Calculated properties

r²SCAN+rVV10 predicts that Cs<sub>2</sub>GeCl<sub>4</sub> in C2/m, No. 12 has a formation energy of -1.80 eV/atom.

r²SCAN+SOC predicts that Zr3Sb2 in R-3m has a formation energy of -0.57 eV/atom.

DFT-PBEsol gives RbNaTl<sub>2</sub>BrCl<sub>3</sub> in Pm, No. 6 a formation energy of -1.39 eV/atom.

DFT-r2SCAN predicts that LiCdPO4 in Pnma has a formation energy of -2.25 eV/atom.

MACE-MPA-0 (machine-learned potential) predicts that Mn5Pt2PdNi2 in P4/mmm has a formation energy of -0.23 eV/atom.

revPBE+D3 gives hexagonal WC in P-6m2 a formation energy of -0.21 eV/atom. Experimentally, it has a formation enthalpy of -9.67 kcal/mol, or -0.21 eV/atom (α, 298.15 K).

r²SCAN+rVV10 gives RbBi<sub>2</sub>CuBr<sub>8</sub> (rubidium bismuth copper bromide) in P-1, No. 2 a formation energy of -0.88 eV/atom.

PET-OMat-S (machine-learned potential) gives TaNi<sub>2</sub>Si<sub>2</sub> (tantalum nickel silicide) in I4/mmm, No. 139 a formation energy of -0.51 eV/atom.

LAK predicts that Mg<sub>3</sub>Ga intermetallic in I4/mmm, No. 139 (remark: doubtful: it includes the strain energy of another functional's geometry) has a formation energy of -0.04 eV/atom.

r²SCAN+U gives Ba3Fe2IrO9 in P-3m1 a formation energy of -2.19 eV/atom.

DFT-r2SCAN gives Y<sub>3</sub>Zn<sub>3</sub>Sn<sub>2</sub> intermetallic in Cmcm, No. 63 a formation energy of -0.58 eV/atom.

RPA@r²SCAN predicts that RbPbAs in P63mc has a formation energy of -0.39 eV/atom.

DFT-r2SCAN predicts that Ca<sub>3</sub>Ga<sub>4</sub> intermetallic in Immm, No. 71 has a formation energy of -0.55 eV/atom.

DFT-r2SCAN predicts that V7Fe in I4/mmm has a formation energy of -0.04 eV/atom.

DFT-r2SCAN gives Ga<sub>2</sub>Se<sub>2</sub>S in Cc, No. 9 a formation energy of -0.73 eV/atom.

RPA@r²SCAN gives CaF<sub>2</sub> (calcium fluoride) in P4<sub>2</sub>/mnm, No. 136 a formation energy of -4.11 eV/atom. In the lab, CaF2 (fluorite, Fm-3m) shows a formation enthalpy of -1215 kJ/mol (298.15 K).

DFT (LDA) predicts that La<sub>2</sub>YIn<sub>3</sub>Te<sub>6</sub> (lanthanum yttrium indium telluride) in C2/m, No. 12 (remark: doubtful: it includes the strain energy of another functional's geometry) has a formation energy of -0.99 eV/atom.

r²SCAN+D3(BJ) gives VSnTaS6 in Cm a formation energy of -0.97 eV/atom.

r²SCAN+rVV10 gives AgSe (silver selenide) in Cmcm, No. 63 a formation energy of -0.04 eV/atom.

DFT-r2SCAN gives ZrTiIr<sub>2</sub>Sb<sub>2</sub> (zirconium titanium iridium antimonide) in Pm, No. 6 a formation energy of -1.01 eV/atom.

PET-MAD-S 1.6 (machine-learned potential) gives WC-type VN a formation energy of -1.39 eV/atom. In the lab, VN (Fm-3m) shows a formation enthalpy of -52 kcal/mol (298 K).

DFT-r2SCAN gives YPt<sub>2</sub>Ga<sub>2</sub> intermetallic in P4/nmm, No. 129 a formation energy of -1.05 eV/atom.

DFT-r2SCAN predicts that YHO in Pnma, No. 62 has a formation energy of -2.50 eV/atom.

DFT-PBEsol predicts that AlPbP (aluminum lead phosphide) in P3m1, No. 156 has a formation energy of -0.16 eV/atom.